Calculated properties

Within r2SCAN meta-GGA, sodalite-type Mg4P6N12S is found to have a max. thickness-shear k² of 1.3 %, a max. e31,f (clamped film) of 0.29 C/m2 and a maximum thin-film energy harvesting figure of merit of 1.3 GPa.
Within r2SCAN meta-GGA, CaMgAg2Al2 (P-3m1) is found to have a bare plasma frequency ω_pl of 5.92 eV, an RMS Fermi velocity of 8.48 ×10⁵ m/s, a resistivity–mean free path product (ρλ) of 12.6 ×10⁻¹⁶ Ω m², an ω_p,min of 3.88 eV, a Drude plasma energy (maximum over directions) of 6.71 eV and a ρ × λ (best axis) of 10.3 ×10⁻¹⁶ Ω m².
CaLaAu (I4mm) was studied in r2SCAN meta-GGA, where its cohesion energy equals 3.70 eV per atom, its D_calc equals 6.70 g cm⁻³ and its spin-orbit-corrected formation energy per atom equals -0.563 eV per atom.
Within HSE06 + spin-orbit coupling, Mg0.3125Cd0.0625Zn0.625O/ZnO on ZnO(0001) (remark: this method failed a lab check: barrier for holes) is found to have a VBO (first layer − the second layer) of -0.155 eV.
Within r2SCAN meta-GGA, V3MoRu2 (P4/mmm) is found to have a compression modulus of 255 GPa.
Within r2SCAN meta-GGA, CaGaAl (P63mc) is found to have a R(450 nm) of 61 %, a R(550 nm) of 68 %, a R(633 nm) of 69 % and a R(650 nm) of 68 %.
Within HSE06 hybrid DFT, Li(NH3)At (P21) is found to have a theoretical band-gap energy of 4.21 eV.
Within the study of a defect (r2SCAN, against HSE06's band edges), O vacancy in Sr2AlSbO6 (Fm-3m) is found to have a defect formation energy for a midgap Fermi level, minimized over the allowed atomic chemical potentials of 1.13 eV.
Within r2SCAN+rVV10, Y5Bi4Se (R-3m) is found to have a theoretical band-gap energy of 0.00 eV.
LiNdTi2O6 (Pmc21) was studied in r2SCAN meta-GGA, where its average Bader charge of Li equals 0.91 e, its average Bader charge of Nd equals 2.21 e, its average Bader charge of Ti equals 2.32 e and its average Bader charge of O equals -1.29 e.
Within r2SCAN + spin-orbit coupling, V4Rh5Sb5 (I-4) is found to have a bandgap (r2SCAN, SOC included) of 0.57 eV.
Tb2OS2 (P21/c) was studied in r2SCAN meta-GGA, where its V_zz at the O nucleus equals -1.08 ×10²¹ V/m², its EFG asymmetry parameter η at the O site equals 0.39, its O quadrupolar coupling constant C_Q (absolute value) equals 0.670 MHz and its highest NQR transition frequency for O equals 0.195 MHz.
Within r2SCAN+U, at 300 K with vibrations, MgRh2TiO6 (R3) is found to have a r2SCAN+U volume at 300 K including vibrational effects of 10.47 Å³/atom.
The (11-20) surface of CaY2Te3 (P-3m1) (10.9 Å thick) was studied in HSE06 hybrid DFT (remark: doubtful: it includes the strain energy of another functional's geometry), where its surface formation energy equals 0.72 J/m2.
Sr3Ga11 (Immm) was studied in r2SCAN meta-GGA, where its bare plasma frequency ω_pl equals 4.67 eV, its RMS Fermi velocity equals 7.26 ×10⁵ m/s, its resistivity–mean free path product (ρλ) equals 17.8 ×10⁻¹⁶ Ω m², its ω_p,min equals 4.04 eV, its Drude plasma energy (maximum over directions) equals 5.12 eV and its ρ × λ (best axis) equals 16.1 ×10⁻¹⁶ Ω m².
PbUSiO6·H2O (P21/c) was studied in r2SCAN shifted to the HSE06 gap, where its n (E ∥ b, λ = 589 nm) equals 1.93, its refractive index (589 nm, nearly ⊥ ab plane) equals 1.94 and its index of refraction at 5° to the a-axis for a wavelength of 589 nm equals 2.02. When it is measured, the refractive index is 1.91 (kasolite, at 589 nm).